Calculations on Ca5 La1 Sr4 in P4/mmm, No. 123 with r2SCAN meta-GGA yield a volume of the conventional unit cell (Z = 1) of 478.9 Å³. Calculations on BaAuSi2P3 in P21/m with MACE-MPA-0 (machine-learned potential) yield a volume of the conventional unit cell (Z = 2) of 335.7 Å³. With r2SCAN meta-GGA, we obtain for YOF in P2/c a volume of the conventional unit cell of 807.6 Å³ and a number of atoms in the cell of 60. With r2SCAN meta-GGA, we obtain for Ge1 Mn2 Ni3 in R-3m, No. 166 a volume of the conventional unit cell (hexagonal axes, 18 atoms) of 225.5 Å³. With r2SCAN meta-GGA, we obtain for Cd4 Se3 Te1 in Cm, No. 8 a volume of the conventional unit cell of 487.0 Å³, a number of formula units Z of 2 and a volume per atom of 30.44 Å³. With PET-MAD-S 1.6+D3(BJ) (machine-learned potential), we obtain for Cd2 Te3 Zn1 in P3m1, No. 156 a volume of the conventional unit cell (Z = 1) of 193.5 Å³. With HSE06 hybrid DFT, we obtain for Au1 Cs2 Cu1 Se1 Te1 in P1, No. 1 a volume of the conventional unit cell of 254.3 Å³ and a number of atoms in the cell of 6. Calculations on Sn2Ge3Si3 in Cm with SG4 yield a volume of the conventional unit cell of 385.3 Å³ and a number of atoms in the cell of 16. Calculations on SrP3 in C2/m with r2SCAN+rVV10 yield a volume of the conventional unit cell of 706.2 Å³ and a number of atoms in the cell of 32. With r2SCAN meta-GGA, we obtain for Cu4 P3 Se4 in P-1, No. 2 a volume of the conventional unit cell of 442.0 Å³ and a number of atoms in the cell of 22. With r2SCAN+U, we obtain for Cs3NiO2(CO3) in P-1 a volume of the conventional unit cell (20 atoms) of 441.2 Å³. Calculations on Cs4 O7 Ti2 Tl2 in P2_1/c, No. 14 with r2SCAN meta-GGA yield a volume of the conventional unit cell of 758.7 Å³, a number of atoms in the cell of 30 and a volume per atom of 25.29 Å³.